## cesium auride (110) on top of barium stannate (110)
r²SCAN+rVV10 with HSE06 band edges results
valence band step from BaSnO3 to CsAu: 2.12 eV
conduction band step from BaSnO3 to CsAu: 0.607 eV

## Ir2MgO6 in P42/mnm
r²SCAN results
maximum ρλ over the transport axes: 97.3 ×10⁻¹⁶ Ω m²

## Pd3TiZn2 in P4/mmm
r²SCAN results
volume scaling exponent of the magnetic moment: 0.69
bulk modulus (K): 163 GPa

## CaRhSiSr in R3m
r²SCAN+rVV10 results
layer height h from lowest to highest nucleus: 3.83 Å
monolayer strain on release from the crystal: 2.0 %
interlayer d-spacing of the bulk: 7.96 Å
closest interlayer contact distance: 4.52 Å

## F12Na6Rh in P-1
HSE06 results
computed minimum direct band gap: 0.77 eV

## BaMg2Bi2 in P-3m1, Ba vacancy
r²SCAN+rVV10 with HSE06 band edges results
charge-state transition level (1-/0) referenced to the VBM: 0.02 eV
charge-state transition level (1-/0) under the CBM: 1.10 eV
charge-state transition level (2-/1-) referenced to the VBM: 0.07 eV
charge-state transition level (2-/1-) under the CBM: 1.05 eV

## O6PdPt2Zn(010) slab in Cmmm, outermost layer half a layer of ZnPd, subsurface 2 O
r²SCAN results
surface energy γ: 1.8 J/m2

## Ag3PdY2 in Pmm2
r²SCAN results
DOS at the Fermi level: 0.66 per eV per atom

## Tl3OF in P21/m
HSE06 results
computed bandgap: 1.1 eV

## PbSnSeTe in P3m1
r²SCAN+rVV10 results
ΔE_f: -0.3 eV/atom

## MgN2Ru(100) slab in Pna21
r²SCAN results
surface energy γ: 1.1 J/m2

## Cu2RbSe4Ta in Ama2
r²SCAN and r²SCAN+rVV10 results
remark: signs depend on the cell's orientation
lattice contribution to the linear electro-optic coefficient r51: -0.15 pm/V
lattice contribution to the linear electro-optic coefficient r23: -0.08 pm/V
lattice contribution to the linear electro-optic coefficient r42: 0.08 pm/V
lattice contribution to the linear electro-optic coefficient r13: 0.33 pm/V
lattice contribution to the linear electro-optic coefficient r33: 0.25 pm/V

## rhombohedral K2O3Sn2(01-15) slab, outermost layer half a layer of KO, subsurface Sn
r²SCAN results
computed electronic band gap of the surface: 0.30 eV

## Ti2RhN in R-3m, (11-20) surface, 5.8 Å film
r²SCAN results
surface energy γ: 2.4 J/m2

## CdP4STl4 in R3m, under an applied pressure of 1 GPa
SevenNet-l3i5 (machine-learned potential) results
V/N: 28 Å³ per atom

## Ag5InSc6 in Cmmm
r²SCAN results
N_3d(E_F) of Sc in states/(eV·Sc atom): 0.91
N_4d(E_F) of Ag in states/(eV·Ag atom): 0.065
N_5s(E_F) of In in states/(eV·In atom): 0.021
N_5p(E_F) of In in states/(eV·In atom): 0.38

## Te4Y3 in C2/m
r²SCAN+rVV10 results
ΔE_f: -1.7 eV/atom

## Ca-terminated calcium stannate (010)–copper(111) interface
r²SCAN+rVV10 results
remark: this method failed a lab check: a work of adhesion's change between two substrates
separation work: 0.900 J/m2
interfacial work of adhesion (bounded above by 2γ of the metal): 0.897 J/m2
contact angle: 121 degrees

## Ac3PuRb4S8 in R-3m
r²SCAN+rVV10 results
ΔE_f: -2.1 eV/atom

## HfZr3O8 in P-1, electrons
r²SCAN+SOC results
Seebeck coefficient S at T = 600 K and doping concentration 1e+18 cm⁻³: -699 μV K⁻¹
Seebeck coefficient S at T = 600 K and doping concentration 1e+19 cm⁻³: -501 μV K⁻¹
Seebeck coefficient S at T = 600 K and doping concentration 1e+20 cm⁻³: -305 μV K⁻¹
Seebeck coefficient S at T = 600 K and doping concentration 1e+21 cm⁻³: -127 μV K⁻¹

## CdCu2GeTe4 in I-42m, N_Te, under the most favorable growth conditions for the defect
r²SCAN+rVV10 with HSE06 band edges results
defect formation energy at the valence band maximum (q = 0): 3.11 eV
defect formation energy at the valence band maximum (q = -1): 3.15 eV

## K3La3PaS8 in R-3m
r²SCAN+rVV10 results
energy separation between the spin-up and spin-down valence band maxima: 2.42 eV
width of the fully spin-polarized energy window above the CBM: 0.08 eV

## spinel Se4Y2Zn
HSE06 results
electronic contribution to the dielectric constant: 6.39
index of refraction: 2.53
Δn: 0.000
reflectivity below the band gap: 0.187
electronic contribution to the polarizability: 28.5 Å³ per formula unit

## In2LuNi in Cmcm, ε_biax = +2.4% in the (001) plane
r²SCAN results
longest In bond length in the first coordination shell: 3.415 Å
ε_zz (z normal to the (001) plane): -2.773 %

## KO6VW in Cc
a learned potential, harmonic, on a structure that the potential relaxed and DFT didn't results
minimum optical mode frequency at Γ from a machine-learning force field (MLFF, imaginary modes negative): 57 cm-1
maximum phonon frequency at Γ from a machine-learned interatomic potential (no NAC): 981 cm-1
minimum phonon frequency over cell-doubling q-points with a machine-learned interatomic potential (negative values denote imaginary frequencies): 25 cm-1
MLIP minimum phonon frequency ω_min (negative if imaginary, otherwise 0): 0 cm-1
upper limit of the phonon spectrum predicted by an ML potential: 1013 cm-1
MLIP-predicted mean phonon wavenumber: 375 cm-1

## SrCa2S3 in Immm, at 600 K
r²SCAN results
cubic anharmonic force as a percentage of the harmonic force at classical thermal displacements: 23
Γ_4ph as a percentage of Γ_total for heat-carrying phonons: 16
wave-like tunneling share of κ_L in percent: 5

## Ni6S2Si in I4mm
r²SCAN results
average Ni Bader charge: 0.13 e
average Si Bader charge: 0.47 e
average S Bader charge: -0.64 e

## TaMo2B4 in Immm
r²SCAN results
Drude plasma frequency: 5.93 eV
square root of the mean-square Fermi velocity: 6.31 ×10⁵ m/s
ρ·λ: 9.46 ×10⁻¹⁶ Ω m²
minimum plasma frequency: 5.42 eV
ω_p,max: 6.23 eV
figure of merit ρλ along the optimal transport axis: 8.59 ×10⁻¹⁶ Ω m²

## H3Nb4S6Se2(0001) slab in P63/mmc
r²SCAN+rVV10 results
surface energy γ: 0.2 J/m2

## Ge4La3Pd2Pt2 in Immm
r²SCAN results
intensity reflection coefficient at 450 nm: 38 %
intensity reflection coefficient at 550 nm: 37 %
intensity reflection coefficient at 633 nm: 44 %
intensity reflection coefficient at 650 nm: 45 %

## BCFeSc in P4/nmm
r²SCAN results
magnetization M: 0.5 μB/atom

## diamond-type carbon(001)–nickel monoaluminide (110) interface
r²SCAN+rVV10 results
metal–substrate distance: 1.79 Å